Calculations on BaAs2B2O7 (R32) (lattice parameters set to BaSb2B2O7 values) with GGA-PBEsol yield a frequency of the lowest Γ-point optical mode (negative values denote imaginary frequencies) of 60.52 1/cm, an average electronic part of the relative permittivity of 3.583, an orientationally averaged refractive index in the long-wavelength limit of 1.893 and a birefringence n∥ − n⊥ relative to the optic axis of -0.148.

With r2SCAN+rVV10, we obtain for Ti2N(111) covered by TaIr3(110) a work of separation of 5.71 J/m2, a shortest interfacial contact distance of 2.13 angstrom and a work function of TaIr3 minus that of Ti2N of 0.19 eV.

With r²SCAN, we obtain for Ce3PtIn11 (P4/mmm) a largest spin magnetic moment in an atom-centered sphere of 0.99 Bohr magnetons.

With r²SCAN, we obtain for NaCeS2 (R-3m) a cerium 5d occupation number per atom of 1.7, a cerium 4f occupation number per atom of 1.2, a DOS-weighted average of E − E_VBM over occupied Ce 4f states of -0.34 eV, a sulfur 3p occupation number per atom of 4.8 and a DOS-weighted average of E − E_VBM over occupied S 3p states of -3.13 eV.

With r2SCAN+rVV10, we obtain for TiV2Se6 (C2/m) an EFG Vzz (Ti) of -3.06 ×10²¹ V/m², a titanium electric field gradient (EFG) asymmetry parameter of 0.57, a Ti NQCC (absolute value) of 18.3 MHz, a highest ν_NQR(Ti) of 3.78 MHz, an EFG Vzz (V) of -3.64 ×10²¹ V/m² and a vanadium electric field gradient (EFG) asymmetry parameter of 0.27.

Calculations on a (010)-oriented surface of Sc4SiTe3 (P2/c) with r²SCAN yield a work function Φ of 3.5 eV.

Calculations on PbZr3O7 (P2_1/m) with r²SCAN yield an E_form of -3.2 eV/atom.

With r²SCAN, we obtain for PrCo2Al8 (Pbam) an average QTAIM charge of Pr of 1.21 e, an average QTAIM charge of Co of -4.43 e and an average QTAIM charge of Al of 0.96 e.

With r2SCAN with spin–orbit coupling, we obtain for NiAs-type manganese arsenide a magnetocrystalline anisotropy constant of -0.46 MJ/m³, a magnetic anisotropy energy (MAE) of -0.099 meV per magnetic atom and a spin magnetisation of 1.23 T. Experimentally, it has a magnetic anisotropy constant of -0.575 MJ/m³ (single crystal, uniaxial K1, hard axis parallel to c, torque and magnetization measurements) and a saturation magnetisation of 0.842 T (hexagonal).

With r²SCAN, we obtain for H as an interstitial at the interface of Pt(110) on β-Ga2O3(100) (1.89×10¹⁴ per cm²) (remark: a lone dopant may differ; an idealized interface; this method failed its lab check on Si and Ge) an electron barrier change due to interface doping, ΦBn(doped) − ΦBn(clean) of -0.30 eV.

Calculations on CeCmZr2O7 (Imma) with r2SCAN+U yield a cerium 5d occupation number per atom of 1.1, a DOS-weighted average of E − E_VBM over occupied Ce 5d states of -5.02 eV, a cerium 4f occupation number per atom of 1.2, a DOS-weighted average of E − E_VBM over occupied Ce 4f states of -0.38 eV, a Cm 6d PDOS per atom integrated over occupied states of 1.1 and a centroid of the occupied Cm 6d PDOS (VBM set to zero) of -5.03 eV.

Calculations on 4H-BaSrMn2O6 with r2SCAN+U yield a mean phonon frequency ⟨ω⟩ for Ba atoms of 112 1/cm, a mean phonon frequency ⟨ω⟩ for Sr atoms of 118 1/cm, a mean phonon frequency ⟨ω⟩ for Mn atoms of 337 1/cm and a mean phonon frequency ⟨ω⟩ for O atoms of 417 1/cm.

With r2SCAN with spin–orbit coupling, we obtain for Mg3CrHf2N6 (C2/m) an orbital magnetic moment of chromium with spins along the b axis of -0.025 Bohr magnetons.

Calculations on a (001)-oriented surface of EuAuIn4 (Cmcm) (In termination above In and EuAuIn) with r²SCAN yield a work function Φ of 4.2 eV.

Calculations on MgTa3Ru4 (I4/mmm) with r²SCAN yield a Drude plasma frequency of 3.4 eV, a r.m.s. band velocity at the Fermi level of 0.38 ×10⁶ m/s, a Fermi-level density of states g(EF) summed over spin of 0.49 per eV per atom, an Eliashberg coupling constant λ of 0.44, an electron-phonon coupling parameter for transport of 0.59 and a λtr-weighted median phonon energy of 18 meV.

With r²SCAN, we obtain for Sr3In2GeSi (Imm2) an EFG Vzz (Ge) of -4.83 ×10²¹ V/m², a germanium electric field gradient (EFG) asymmetry parameter of 0.08, a Ge NQCC (absolute value) of 22.9 MHz, a highest ν_NQR(Ge) of 3.81 MHz, an EFG Vzz (Si) of -1.70 ×10²¹ V/m² and a silicon electric field gradient (EFG) asymmetry parameter of 0.37.